First-principles data

* BaGa2As2 (P21/c), point defect S_As, Wyckoff site 4e at 0.29, 0.11, 0.97, growth conditions giving the lowest defect formation energy: r²SCAN+rVV10 with HSE06 band edges (remark: further charges may be stable) E_form (EF at midgap) 1.32 eV
* Y3WO7 (C2221): r²SCAN+U modulus of elasticity in shear 69.5 GPa, elastic modulus (E) 183 GPa, Poisson's ratio σ 0.31, density 6.50 g/cm3, bulk modulus under hydrostatic loading 159 GPa, Ranganathan–Ostoja-Starzewski anisotropy index 1.6
* SrScO(AsO4) (C2/c), holes: HSE06+SOC maximum S²σ/τ at 300 K 32 ×10¹⁰ W/(m K² s), maximum S²σ/τ at 600 K 44 ×10¹⁰ W/(m K² s), maximum S²σ/τ at 900 K 49 ×10¹⁰ W/(m K² s)
* Cu2AlF5 (Immm): DFT-PBEsol atomic volume 10.9 Å^3/atom
* Sr2LaFe2RuO9 (P-3m1): LDA+U magnetization M 0.63 Bohr magnetons per atom
* Li2TeS3 (P21/c), (010)-oriented surface, 5.7 Å thick: MACE-MPA-0 (machine-learned potential) specific surface energy 0.43 J/m2
* Ta3CSe3 (R-3): r²SCAN+rVV10 (remark: metallic, and in good metals electrons carry most of the heat) ratio of bulk to shear moduli (K/G) 1.92, longitudinal sound velocity 3.26 km/s, vt 1.81 km/s, average speed of sound 2.02 km/s, ΘD 227 K, minimum lattice thermal conductivity 0.55 W/m·K
* BaSrRh2O6 (P3m1), +2.4% biaxial strain in the (0001) plane: PET-OMat-S (machine-learned potential) strain energy per atom 6.734 meV atom⁻¹, average in-plane stress (tensile positive) 2.869 GPa
* Y3O4Br (Cmcm), point defect F_O, Wyckoff 4c, x = 0, y = 0.57, z = 0.25: r²SCAN with HSE06 band edges (remark: further charges may be stable) full width at half maximum of the emission band at 300 K for hole capture at charge 0 0.64 eV
* RbSrBO3 (P213): DFT-HSE06 calculated band-gap energy 4.72 eV
* Tm3Ni6Al2 (Im-3m), (211) surface, ending in 2 Tm over 3 Ni: DFT-r2SCAN work function φ 3.45 eV
* Mg3Rh3Sb (R-3m): DFT-r2SCAN calculated band-gap energy 0.00 eV